{"compound": "Ir2Si(001)/calcium fluoride (110) junction", "method": "r²SCAN+rVV10", "shortest distance across [Å]": 2.34, "interface dipole [eV]": 1.56}
{"compound": "BiLi3S3", "space_group": "#162", "method": "r2SCAN", "static dielectric constant": 28}
{"compound": "crystalline Ta3Be on amorphous HfO2", "method": "r²SCAN with HSE06 band edges", "remark": "a learned potential made the glass; doubtful", "hole barrier [eV]": 4.227}
{"compound": "RuHfTe", "space_group": "#216", "method": "r²SCAN shifted to the HSE06 gap", "refractive index at long wavelengths": 3.88, "electronic permittivity": 15.1, "refractive index at 589 nm": 4.41, "onset of direct absorption at 1 per μm [eV]": 0.89, "calculated onset above band gap [eV]": 0.14, "onset of direct absorption at 10 per μm [eV]": 2.55}
{"compound": "BaGe4O9", "space_group": "#150", "system": "600 K", "method": "r2SCAN", "lattice thermal conductivity (a) [W/(m K)]": 1.4, "lattice thermal conductivity (b) [W/(m K)]": 1.4, "lattice thermal conductivity (c) [W/(m K)]": 3.2}
{"compound": "Cu2In2AuSb", "space_group": "#166", "method": "PET-OMAD-S (machine-learned potential)", "formation energy [eV per atom]": 0.0}
{"compound": "Cu2HgSnSeS3", "space_group": "Cm", "method": "r²SCAN + spin-orbit coupling", "remark": "The undoped crystal's own electrons and holes change the coefficient by 10 μV/K or more up to 10¹⁹ per cm³ at 300 K, up to 10²⁰ at 600 K and up to 10²⁰ at 900 K, and the second set's often at heavier doping and lower temperature too. Those values, of which some even have their sign reversed, hang on the gap, and on giving electrons and holes the same relaxation time. r2SCAN usually makes a gap too narrow. HSE06 gives these bands a gap of 0.62 eV", "undoped Seebeck coefficient (best conducting, 300 K) [μV/K]": -78, "undoped Seebeck coefficient (best conducting, 600 K) [μV/K]": -61, "undoped Seebeck coefficient (best conducting, 900 K) [μV/K]": -63, "undoped Seebeck coefficient (second, 300 K) [μV/K]": -77, "undoped Seebeck coefficient (second, 600 K) [μV/K]": -52, "undoped Seebeck coefficient (second, 900 K) [μV/K]": -35}
{"compound": "ruthenium(0001)/tin dioxide (100) junction, lattice match 2", "method": "r²SCAN+rVV10", "remark": "this method failed a lab check: work of separation", "work of separation [J/m²]": 2.17}
{"compound": "Cu5Si", "space_group": "P-62m", "method": "PET-OMAD-S (machine-learned potential)", "lowest optical phonon at the zone centre (negative if imaginary) [cm⁻¹]": 115.8}
{"compound": "AuIn3O6", "space_group": "P-1", "method": "r2SCAN", "calculated least direct gap [eV]": 1.98, "calculated band gap with spin-orbit coupling [eV]": 1.64}
{"compound": "Ir3Si", "space_group": "#140", "system": "point defect Ge_Si, 25% Ge substitution", "method": "r²SCAN+rVV10", "density of states within about 0.4 eV of the Fermi level [states/eV per atom]": 0.547}
{"compound": "GeNb3S6", "space_group": "P63/mcm", "method": "r2SCAN", "quadrupole coupling size (S) [MHz]": 6.13, "highest NQR line (S) [MHz]": 3.25}
{"compound": "Cs4H4TeSSe2", "space_group": "#8", "method": "r²SCAN+D3(BJ)-ATM+SOC", "formation energy [eV per atom]": -0.8}
{"compound": "Au2CuMg", "space_group": "#123", "method": "r2SCAN", "mean Bader charge (Mg) [e]": 1.63, "mean Bader charge (Cu) [e]": 0.28, "mean Bader charge (Au) [e]": -0.96}
{"compound": "UTl3S4", "space_group": "#65", "method": "r²SCAN+rVV10", "distance to the next valence band of its spin [eV]": 0.21}
{"compound": "HfS2", "space_group": "#227", "system": "point defect Fe_Hf", "method": "r²SCAN with HSE06 band edges", "remark": "further charges may be stable", "zero phonon line (electron capture at charge +1) [eV]": 0.99, "relaxation energy (electron capture at charge +1) [eV]": 0.33, "mean phonon energy (electron capture at charge +1) [meV]": 29, "lower bound on the Huang Rhys factor (electron capture at charge +1)": 11.1, "classical barrier to nonradiative capture (electron capture at charge +1) [eV]": 0.34, "emission peak if radiative (electron capture at charge +1) [eV]": 0.67}
{"compound": "AlInAu2Sr", "space_group": "#129", "system": "(001) surface, outermost layer half a plane of Au, subsurface Sr", "method": "r2SCAN", "work function [eV]": 3.2}
{"compound": "NbCoTe5", "space_group": "#63", "method": "r²SCAN+rVV10", "formation energy [eV per atom]": -0.3}
{"compound": "Sn2Pd2ScYLi2", "space_group": "#115", "method": "r²SCAN shifted to the HSE06 gap", "calculated onset above band gap [eV]": 0.63, "onset of direct absorption at 10 per μm [eV]": 1.12, "direct absorption at 589 nm [per μm]": 39, "efficiency of an ideal solar cell 0.5 μm thick by direct absorption [%]": 6.7}
{"compound": "Bi2Ge2S5", "space_group": "#164", "method": "HSE06 + spin-orbit coupling", "undoped Seebeck coefficient with scattering by density of states (300 K) [μV/K]": -795, "undoped Seebeck coefficient with scattering by density of states (600 K) [μV/K]": -413, "undoped Seebeck coefficient with scattering by density of states (900 K) [μV/K]": -302}
{"compound": "Cr2MnTl2Te6", "space_group": "#12", "method": "r²SCAN+rVV10", "states at the Fermi level per eV per atom of its element (Tl 6s)": 0.090, "states at the Fermi level per eV per atom of its element (Tl 6p)": 0.17, "states at the Fermi level per eV per atom of its element (Mn 3d)": 0.30, "states at the Fermi level per eV per atom of its element (Cr 3d)": 0.21, "states at the Fermi level per eV per atom of its element (Te 5s)": 0.017, "states at the Fermi level per eV per atom of its element (Te 5p)": 0.42}
{"compound": "MoAl2Ba3O8", "space_group": "#164", "method": "r²SCAN+U", "magnetic moment [μB per atom]": 0.0}
{"compound": "AgYSrS3", "space_group": "#12", "system": "electrons", "method": "HSE06 + spin-orbit coupling", "Seebeck coefficient at 900 K (doping 1e+18 per cm³) [μV/K]": -547, "Seebeck coefficient at 900 K (doping 1e+19 per cm³) [μV/K]": -350, "Seebeck coefficient at 900 K (doping 1e+20 per cm³) [μV/K]": -167}
{"compound": "TlBiS2O8", "space_group": "#148", "method": "r²SCAN shifted to the HSE06 gap + spin-orbit coupling", "refractive index at 589 nm (across c)": 1.89, "refractive index at 589 nm (along c)": 1.91}
{"compound": "AgZrB2O6", "space_group": "#15", "method": "r²SCAN shifted to the HSE06 gap", "calculated onset above band gap [eV]": 0.07, "onset of direct absorption at 10 per μm [eV]": 1.88, "efficiency of an ideal solar cell 0.5 μm thick by direct absorption [%]": 24.2}
{"compound": "Al10Ge2O19", "space_group": "#36", "system": "(110) surface, outermost layer AlO2, subsurface AlO, AlO2 and AlO2, from the bulk band edges", "method": "HSE06", "surface electron affinity [eV]": 3.6}
{"compound": "RhTlF4", "space_group": "#15", "method": "HSE06", "calculated band gap [eV]": 2.6}
{"compound": "Bi2Nb4O13", "space_group": "C2", "method": "r²SCAN+rVV10", "magnetic moment [μB per atom]": 0.0}
{"compound": "CaCo3(P2O7)2", "space_group": "P21/c", "system": "(100) surface, ending in O (out of PO) over half a plane of Ca, P (out of PO) and O, from the bulk band edges", "method": "r²SCAN+U", "surface ionization energy [eV]": 7.3}
{"compound": "GaZn2O2N", "space_group": "#36", "system": "point defect C_O, reservoirs: phases into which the host would decompose", "method": "r²SCAN with HSE06 band edges", "remark": "further charges may be stable", "formation energy with Fermi level at valence band top (charge +2) [eV]": 1.72, "formation energy with Fermi level at valence band top (charge +1) [eV]": 3.07, "formation energy with Fermi level at valence band top (charge 0) [eV]": 4.26, "formation energy with Fermi level at valence band top (charge -1) [eV]": 6.24}
{"compound": "Ba3Gd(BO3)3", "space_group": "R-3", "method": "r2SCAN", "electron density of states mass [m_e]": 20, "effective density of conduction states at 300 K [per cm³]": 2.2e+21, "distance to the next conduction band of its spin [eV]": 0.08, "distance to the conduction bottom of the other spin [eV]": 0.70, "hole mass [m_e]": 6.2, "hole density of states mass [m_e]": 9.7}
{"compound": "GaNaCs2F6", "space_group": "#225", "method": "SevenNet-0 (machine-learned potential)", "lowest optical phonon at the zone centre (negative if imaginary) [cm⁻¹]": 75.23}